Calculated properties

Within r2SCAN with HSE06 band edges, F vacancy in Cs2ZrF6 (P-3m1) is found to have a zero-phonon line (ZPL) for hole capture at q = 0 of 7.13 eV, an E_rel (h⁺ capture at q = 0) of 1.61 eV, an avg. phonon energy (h⁺ capture at q = 0) of 42 meV, a lower-bound Huang-Rhys factor for capture of a hole by the defect with charge 0 of 38.0, a crossing-point barrier for nonradiative multiphonon hole capture by the center in charge state 0 of 4.75 eV and an emission peak energy for radiative hole capture in charge state 0 of 5.52 eV.
Within r2SCAN+U and HSE06, strontium hafnium vanadium oxide (Sr₃HfV₂O₉) (C2) is found to have a maximum squared thickness-shear coupling factor of 7.2 %, a largest effective transverse piezoelectric coefficient of a clamped film of 1.67 C/m2 and a largest piezoelectric energy harvesting (PEH) figure of merit of 5.3 GPa.
the Ba-Mg-Al compound Ba₄MgAl (P4/mmm) was studied in DFT-PBEsol, where its bulk elastic modulus equals 14 GPa.
The (110) surface of ScV2O4 (I41/amd) was studied in DFT-r2SCAN, where its specific surface energy equals 1.3 J m⁻².
Within DFT-PBEsol, Sr4Au6AlGa (Fmm2) is found to have a density of states within about 0.4 eV of the Fermi energy of 0.525 states/eV per atom.
Within DFT-r2SCAN, the Sr-Au-Ga compound Sr₂AuGa₃ (Pmm2) is found to have a C44 of 37.3 GPa, a C55 of 25.7 GPa and a C66 of 30.2 GPa.
RuO₂F (Pnna) was studied in DFT-r2SCAN, where its bulk/shear modulus ratio equals 2.02, its speed of longitudinal sound waves equals 4.33 km s⁻¹, its S-wave velocity VS equals 2.36 km s⁻¹, its mean acoustic wave velocity equals 2.64 km s⁻¹, its ΘD equals 331 K and its lower limit of lattice thermal conductivity equals 0.90 W m⁻¹ K⁻¹.
Within r2SCAN with spin–orbit coupling, p-type carriers in Bi₃AsSe₃ (P2₁/m) (remark: The undoped crystal's own electrons and holes change the coefficient by 10 μV/K or more up to 10¹⁹ per cm³ at 300 K, up to 10²⁰ at 600 K and up to 10²⁰ at 900 K, and the second set's often at heavier doping and lower temperature too. Those values, of which some even have their sign reversed, hang on the gap, and on giving electrons and holes the same relaxation time. r2SCAN usually makes a gap too narrow. HSE06 gives these bands a gap of 0.04 eV) is found to have a maximum power factor divided by relaxation time at 300 K of 9.0 ×10¹⁰ W/(m K² s), a maximum power factor divided by relaxation time at 600 K of 28 ×10¹⁰ W/(m K² s) and a maximum power factor divided by relaxation time at 900 K of 47 ×10¹⁰ W/(m K² s).
NaScS2 (R-3m) (at 300 K) was studied in DFT-r2SCAN, where its frequency at 50% cumulative lattice thermal conductivity for 100 nm grains equals 121 cm⁻¹ and its frequency at 90% cumulative lattice thermal conductivity for 100 nm grains equals 267 cm⁻¹.
forsterite (Mg₂SiO₄) was studied in DFT-PBE, where its formation enthalpy equals -2.8 eV/atom. In the lab, it shows a formation enthalpy of -2174.4 kJ/mol (forsterite, 298 K, assessed for consistency with phase equilibria).
lithium copper germanide (LiCu₄Ge) (F4̄3m) was studied in DFT-PBEsol, where its shear modulus equals 28 GPa and its Young's modulus equals 78 GPa.
calcium aluminum silicide (Ca₃Al₄Si₂) (P6̄2m) was studied in DFT-r2SCAN, where its plasma frequency ωp equals 3.90 eV, its rms electron group velocity at EF equals 5.69 ×10⁵ m/s, its electrical resistivity times electron MFP equals 20.1 ×10⁻¹⁶ Ω m², its ωp,min equals 3.46 eV, its largest principal plasma frequency equals 4.65 eV and its ρ0λ along the best axis equals 14.8 ×10⁻¹⁶ Ω m².
Within DFT-r2SCAN, the Na-Sr-Tl-Sn compound NaSrTlSn (F4̄3m) is found to have a mean Bader effective charge QB of Na of 0.79 e, a mean Bader effective charge QB of Sr of 1.29 e, a mean Bader effective charge QB of Tl of -0.56 e and a mean Bader effective charge QB of Sn of -1.53 e.
Within DFT-r2SCAN, the Sr-Co-Rh compound Sr₇CoRh₂ (Cmc2₁) is found to have a computed energy gap of 0.0 eV.
Within DFT-r2SCAN, the Mg-Ir-Zn compound Mg₂IrZn₆ (P4₂/mnm) is found to have a ρλ along the worst axis of 14.8 ×10⁻¹⁶ Ω m².
Within r2SCAN+rVV10, BaYCuTe₂Se (Cmcm) is found to have an E_above_hull of 0.0 meV atom⁻¹, an energy of cohesion of 4.68 eV/atom, a calculated density of 6.02 g/cm³ and a formation energy E_f calculated with spin–orbit coupling (SOC) of -1.602 eV/atom.